When K2TlAsS3 in P213 is calculated with r2SCAN+rVV10, the mean atomic volume is 27.9 Å3/atom.

When NaMg4GaP4 in C2/m (gap: HSE06, wavelength: 589, thickness: 500) is calculated with r2SCAN with independent particles and HSE06's gap, at long wavelengths, the index of refraction n(λ → ∞) at the independent-particle level is 2.78 and the zero-frequency birefringence at the independent-particle level is 0.092.

When strontium digermanide in Pnma is calculated with r2SCAN, the total magnetic moment per atom is 0.00 μB/atom.

We ran HSE06 on TbBiTe3 in R3m (remark: 4f levels left out) and found that its calculated Eg^dir is 1.43 eV.

We ran r2SCAN on LiCrMoCl7 in C2 and found that its heat of formation is -1.48 eV per atom.

We ran HSE06 on InSnSbO6 in P312 and found that its calculated Eg is 3.01 eV.

We ran PBEsol on ordered Mg0.5Cd0.5S in R3m and found that its mean atomic volume is 23.6 Å3/atom.

When ScAg4 in I4/m is calculated with r2SCAN, the density is 8.92 g/cc, the energy relative to competing phases is -12 meV per atom, the atomization energy per atom is 3.29 eV per atom and the N(EF) is 0.36 per eV per atom.

When SrThF6 in I41/a is calculated with r2SCAN+rVV10, the mean atomic volume is 15.8 Å3/atom.

When Ca2Pt9B5 in P-6m2 is calculated with r2SCAN, the heat of formation is -0.56 eV per atom.

We ran r2SCAN on ordered Hg0.25Zn0.75 in P-6m2 and found that its density is 9.47 g/cc, its energy relative to competing phases is 161 meV per atom, its atomization energy per atom is 1.06 eV per atom and its N(EF) is 0.21 per eV per atom.

We ran PBEsol on NaHg2 in P6/mmm and found that its lattice parameter a is 5.052 Å, its cell length c is 3.185 Å, its density is 10.01 g/cc and its average distance from each atom to its closest neighbor is 3.006 Å. Measurements on it find a = 5.029, c = 3.23 Å (modified AlB2 type) and a density of 9.96 g/cm³ (modified AlB2 type, X-ray density from lattice parameters).